r²SCAN run on V3Rh2 [I4/mmm, #139] finished: cell volume (Z = 2) = 134.9 Å³
GGA-PBEsol run on TiNiCo6 [I4/mmm] finished: cell volume V (16 atoms) = 172.5 Å³
r²SCAN run on V5CoPb2 [P-4m2] finished: unit cell volume (8 atoms) = 121.3 Å³
GGA-PBEsol run on KBa2O6I [Fm-3m, #225] finished: cell volume V = 634.5 Å³, number of formula units Z = 4
r2SCAN+rVV10 run on K2PbThS4 [P2/m, #10] finished: unit cell volume (8 atoms) = 225.0 Å³, volume per atom = 28.12 Å³
PET-OMat-S (machine-learned potential) run on Ni4Mn3Fe [I4/mmm, #139] (remark: doubtful: it relaxed to a cell whose proportions differ from the given one's by over 8%) finished: unit cell volume = 193.9 Å³, number of atoms in the cell = 16, volume per atom = 12.12 Å³
LDA run on HfOsCoGa [F-43m, #216] finished: unit cell volume (Z = 4) = 224.2 Å³
PET-OMat-S (machine-learned potential) run on Co4AlGa2Ge [Pmmm, #47] finished: cell volume V (Z = 1) = 95.86 Å³
PBE+D3(BJ) run on TiSSe [P6_3mc, #186] finished: unit-cell volume = 118.4 Å³, number of atoms in the cell = 6
WC run on Au2Ca2BiSb [P-4m2, #115] finished: conventional cell volume (6 atoms) = 155.7 Å³
PET-OMat-S+D3(BJ) (machine-learned potential) run on In3GaTe2Se2 [Pm] finished: cell volume = 247.9 Å³, number of atoms in the cell = 8
PET-OMat-S (machine-learned potential) run on Mg3ZnO4 [C2/m] finished: cell volume V (16 atoms) = 156.5 Å³, volume per atom = 9.779 Å³
r²SCAN run on Ag3Zn8 [C2/m] finished: conventional cell volume = 326.3 Å³, number of formula units Z = 2, volume per atom = 14.83 Å³
PET-OMat-S (machine-learned potential) run on NiNa2CuO4 [P2/m, #10] finished: unit cell volume (8 atoms) = 84.76 Å³
GGA-PBE run on hexagonal CdTe finished: conventional cell volume (4 atoms) = 145.1 Å³, volume per atom = 36.27 Å³
GGA-PBE run on Pb6C4SnGe [C2] finished: cell volume = 577.9 Å³, number of atoms in the cell = 24, volume per atom = 24.08 Å³